* ThCr2Si2-type BaRh2As2 (space group I4/mmm): r2SCAN conventional cell volume (Z = 2) 214.1 Å³
* Ca5Mg (space group #12): LDA conventional cell volume 442.3 Å³, number of formula units Z 2
* HKO (space group #36): LDA conventional cell volume (Z = 4) 146.0 Å³
* Cl5Cs2Ga (space group #107): AM05 conventional cell volume 575.4 Å³, number of formula units Z 2
* NiAs-type PtSb (space group P63/mmc): r2SCAN conventional cell volume 83.52 Å³, number of atoms in the cell 4, volume per atom 20.88 Å³
* Ti2IrPdSi4 (space group Pm): PET-OMat-S (machine-learned potential) conventional cell volume 117.7 Å³, number of formula units Z 1, volume per atom 14.71 Å³
* Rb2SnTe4Zn (space group #121): PBEsol conventional cell volume 541.7 Å³, number of atoms in the cell 16
* BaBrSb (space group #62): r2SCAN+rVV10 conventional cell volume (12 atoms) 405.6 Å³, volume per atom 33.80 Å³
* Co4Pt5Ni4 (space group I4/m): PBEsol conventional cell volume 321.9 Å³, number of atoms in the cell 26
* Hf6IrMn3Ni2 (space group #71): MACE-MPA-0 (machine-learned potential) conventional cell volume (24 atoms) 388.5 Å³
* Au5Ti3 (space group #123): PBEsol conventional cell volume (8 atoms) 132.2 Å³
* Bi2Pd3Sr (space group #12): r2SCAN conventional cell volume 837.7 Å³, number of formula units Z 6, volume per atom 23.27 Å³
* KRb2Bi (space group F-43m): PET-MAD-S 1.6 (machine-learned potential) conventional cell volume (Z = 4) 684.6 Å³
* Au2Br6Hf (space group #15): r2SCAN+rVV10 conventional cell volume (Z = 4) 1102 Å³
* H2O (space group #36): SevenNet-l3i5+D3(BJ) (machine-learned potential) conventional cell volume 231.5 Å³, number of formula units Z 8
* SrAg2SiS4 (space group I222): r2SCAN conventional cell volume (16 atoms) 352.0 Å³
* Al5Ga2P7 (space group #44): HSE06 conventional cell volume (28 atoms) 573.9 Å³
* Y4SiAs2Se (space group I-4m2): r2SCAN conventional cell volume (Z = 2) 394.2 Å³
* C2Hf3In2Zr (space group #164): r2SCAN conventional cell volume (16 atoms) 283.9 Å³
* scheelite SrWO4 (space group I41/a): PBEsol conventional cell volume 345.8 Å³, number of atoms in the cell 24, volume per atom 14.41 Å³
* K2CoO3 (space group Cmcm): r2SCAN+U conventional cell volume (24 atoms) 358.8 Å³, volume per atom 14.95 Å³
* CoNbTe2 (space group Cmce): r2SCAN+rVV10 conventional cell volume (Z = 8) 726.4 Å³
* Cs2NaAlH6 (space group Fm-3m): MS-PBEl conventional cell volume 666.4 Å³, number of formula units Z 4
* AlCo2Si (space group #123): r2SCAN+rVV10 conventional cell volume (Z = 1) 43.02 Å³